Simulation summary

formula & space group & functional & remark & result & lab value \\
\hline
CaPt$_{3}$P$_{2}$F$_{2}$ & No. 12 & r2SCAN & - & density 9.41 g/cm³; energy above competing phases 138 meV/atom; cohesive energy 5.25 eV/atom; states at Fermi level 0.25 per eV per atom & - \\
dicobalt phosphide & No. 174 & r2SCAN & - & density 7.77 g/cm³; energy above competing phases 59 meV/atom; cohesive energy 4.68 eV/atom; states at Fermi level 0.16 per eV per atom & Co2P (Pnma): density = 7.55 g/cm³ (theoretical density) \\
Ti2NbPd & P4/mmm & r2SCAN & - & density 7.47 g/cm³; energy above competing phases 16 meV/atom; cohesive energy 5.30 eV/atom; states at Fermi level 0.78 per eV per atom & - \\
VFe$_{3}$Si$_{2}$ & No. 164 & r2SCAN & - & density 7.07 g/cm³; energy above competing phases 18 meV/atom; cohesive energy 4.99 eV/atom; states at Fermi level 0.25 per eV per atom & - \\
amorphous GeO$_{2}$-Al$_{2}$O$_{3}$-TiO$_{2}$ (19.8 mol% Al$_{2}$O$_{3}$ and 7.2 mol% TiO$_{2}$, balance GeO$_{2}$) & - & r²SCAN+rVV10 & a learned potential made the glass & density 3.815 g/cm³; Young's modulus 80.583 GPa; mean coordination of the cations 4.384; mean bond length 1.786 Å; formation energy -2.227 eV/atom & - \\
amorphous Co73B27 & - & r2SCAN & a learned potential made the glass & density 8.171 g/cm³; mean coordination 11.995; mean bond length 2.367 Å; formation energy 0.009 eV/atom & - \\
ZrIr & No. 62 & r2SCAN & - & density 12.82 g/cm³; energy above competing phases 19 meV/atom; cohesive energy 7.36 eV/atom; states at Fermi level 0.51 per eV per atom & - \\
Dy$_{3}$Sc$_{2}$S$_{7}$ & No. 12 & r2SCAN & - & density 5.25 g/cm³; energy above competing phases 7 meV/atom; states at Fermi level 0.11 per eV per atom & - \\